{"compound": "PdCs2BrCl5", "space_group": "I4mm", "method": "r2SCAN+rVV10 shifted to the HSE06 gap", "static refractive index n(0)": 2.05, "optical dielectric constant": 4.21, "n(589 nm)": 2.26, "Δn(λ → ∞)": 0.080, "Δn at 589 nm": 0.139, "direct absorption edge (α = 1 μm⁻¹) [eV]": 2.62}
{"compound": "Rb2ScInTe4", "space_group": "I-42m", "method": "r2SCAN+rVV10 shifted to the HSE06 gap", "static refractive index n(0)": 2.46, "optical dielectric constant": 6.07, "n(589 nm)": 2.71, "Δn(λ → ∞)": 0.240, "Δn at 589 nm": 0.344, "ν_d": 6.6}